La2RuPd (space group Amm2) / DFT-r2SCAN / shortest La–Ru distance 2.35 Å / shortest Ru–Pd distance 2.98 Å / shortest La–Pd distance 2.99 Å
LiGe2N3 (space group Cmc2_1) / DFT-r2SCAN / maximum squared thickness-shear coupling factor 1.8 % / largest effective transverse piezoelectric coefficient of a clamped film 0.52 C/m2 / maximum piezoelectric energy-harvesting figure of merit (FOM) 3.3 GPa
Ba2IrAgN (space group P4/mmm) / r²SCAN+rVV10 / bulk modulus B 69 GPa
Mo2B (space group Fddd), (115) surface / DFT-r2SCAN / surface energy 3.24 J m-2
Sc3GaN4 (space group Pmn2_1) / DFT-r2SCAN / volume 11.5 Å³/atom
TlCuPaTe4 (space group P21/m) / r²SCAN+rVV10 / calculated E_gap with SO coupling 0.00 eV
Ni3Pd2Pt (space group P-1) / DFT-r2SCAN / size of the spin moment per nickel atom with spin-orbit interaction included 0.97 Bohr magnetons / size of the spin moment per palladium atom with spin-orbit interaction included 0.28 Bohr magnetons / size of the spin moment per platinum atom with spin-orbit interaction included 0.36 Bohr magnetons / net spin moment with SOC 3.55 μB per formula unit
anatase titanium dioxide (space group I4_1/amd), molybdenum-for-titanium substitution (MoTi) / r²SCAN with HSE06 band edges (remark: further charges may be stable) / free-to-bound emission linewidth at 300 K (hole capture in charge state +1) 0.63 eV
KAuBr4 (space group P2_1/c) / DFT-HSE06 / calculated bandgap 1.70 eV
Ti3NiC (space group Cmcm) / DFT-r2SCAN / spectral extent of optical hyperbolicity 0.00 eV / average interband ε₂ between 800 and 2500 nm 43
ZrBeSi (space group P6_3/mmc) / DFT-r2SCAN / unscreened plasma frequency 2.62 eV / Fermi velocity v_F (rms) 5.49 ×10⁵ m/s / interconnect figure of merit ρλ 42.4 ×10⁻¹⁶ Ω m² / minimum plasma energy ħω_p 2.58 eV / highest plasma frequency ω_p in any direction 2.70 eV / best-axis ρλ 39.6 ×10⁻¹⁶ Ω m²
GeV2O4 (space group Fd-3m), temperature: 300 / Boltzmann equation in PET-OMat, on a structure that the potential relaxed and DFT didn't / isotropic average of the lattice thermal conductivity κ_l at 300 K from MLP-based BTE calculations 32.63 W m-1 K-1 / phonon thermal conductivity in the direction of highest conductivity at 300 K from Boltzmann transport calculations with an ML potential 32.63 W m-1 K-1 / phonon thermal conductivity κ_ph in the direction where it is lowest, from the Boltzmann equation with an ML potential at 300 K 32.63 W m-1 K-1 / κ_L anisotropy (max/min) at 300 K from the phonon BTE with an ML potential 1.00 / average isotopically pure lattice thermal conductivity at 300 K (BTE, machine-learning potential) 33.33 W m-1 K-1 / average phonon linewidth-to-frequency ratio at 300 K from the Boltzmann transport equation with a machine-learned interatomic potential 0.56 %
SrCaPd2Ga (space group C2), (1,1) superlattice / DFT-r2SCAN / volume 23.0 Å³/atom
amorphous Ge37Te50Se13 / r²SCAN+rVV10 (remark: a learned potential made the glass; this method failed its lab check; its conductivities tend to be low) / Allen–Feldman κ at 100 K 0.132 W m-1 K-1 / Allen–Feldman κ at 150 K 0.138 W m-1 K-1 / Allen–Feldman κ at 200 K 0.140 W m-1 K-1 / Allen–Feldman κ at 250 K 0.141 W m-1 K-1 / Allen–Feldman κ at 400 K 0.142 W m-1 K-1 / Allen–Feldman κ at 500 K 0.142 W m-1 K-1
Nd2PdPb (space group Amm2) / DFT-r2SCAN (remark: 4f moments left out; the magnetic order is undecided) / magnetic moment 0.07 μB/atom
In2S (indium(I) sulfide) (space group Cmcm) / DFT-r2SCAN / softest optical mode frequency at q = 0 (negative if unstable) -37.63 cm^-1
WMoS4 (space group Cmm2) / r²SCAN+rVV10 / CB effective mass m_n* within the layers 0.70 m_0 / electron effective mass for density of states calculations 1.3 m_0 / effective density of states at the conduction band edge at 300 K 3.7e+19 cm^-3 / energy separation to the next conduction band 0.06 eV / effective mass (holes) 0.77 m_0 / in-plane hole effective mass m*_h,∥ 0.77 m_0
TiRu7O16 (space group Immm), 600 K / DFT-r2SCAN / percentage ratio of third-order to harmonic forces under classical thermal sampling 21 / four-phonon percentage of the total scattering rate of heat-carrying phonons 13
Nb4Rh (space group R-3m) / DFT-r2SCAN / ε_2^inter(0.5 eV) 107 / ε_2^inter(0.75 eV) 82 / ε_2^inter(1 eV) 64 / ε_2^inter(1.25 eV) 58 / ε_2^inter(1.5 eV) 53 / ε_2^inter(2 eV) 33
AgBO2 (silver metaborate) (space group Cc) / DFT-r2SCAN / upper limit of the phonon spectrum 1489 cm^-1 / highest Γ-point LO phonon wavenumber 1489 cm^-1 / phonon band centre 510 cm^-1 / Debye temp. (from avg. phonon frequency) 979 K / largest phonon DOS gap 113 cm^-1 / zero-point energy 94.9 meV atom⁻¹
NbW2MoB4 (space group Amm2) / DFT-r2SCAN / Nb 4d PDOS at E_F (states/eV/Nb atom) 0.44 / W 5d PDOS at E_F (states/eV/W atom) 0.55 / Mo 4d PDOS at E_F (states/eV/Mo atom) 0.79 / B 2p PDOS at E_F (states/eV/B atom) 0.074
amorphous La2Si2O7, chlorine-for-oxygen substitution (ClO), ⟨…⟩ over sites / DFT-HSE06 (remark: this method missed its lab check; a learned potential made the glass; only 1 of 6 sites gave a value) / unrelaxed charge transition level from E_VBM, 0 → +1 in the 0 geometry 1.70 eV / E_C − E_t, vertical transition 0 → +1 4.02 eV / unrelaxed charge transition level from E_VBM, 0 → -1 in the 0 geometry 5.00 eV / E_C − E_t, vertical transition 0 → -1 0.71 eV
Ce4Ge5Si2 (space group Cm) / DFT-r2SCAN (remark: the magnetic order is undecided) / magnetic moment 0.00 μB/atom
Ba2SrO3 (space group Immm), N on O's site, site 2d at 0.5 0 0.5 / r²SCAN with HSE06 band edges / no-phonon line energy for hole trapping by the defect in charge state -1 2.21 eV / relaxation energy for hole capture in charge state -1 0.76 eV / mean phonon energy ħω for hole capture at q = -1 37 meV / S (Huang–Rhys, lower bound) for h⁺ capture at q = -1 20.5 / classical activation energy for non-radiative capture of a hole by the defect with charge -1 0.69 eV / emission peak energy for radiative hole capture in charge state -1 1.45 eV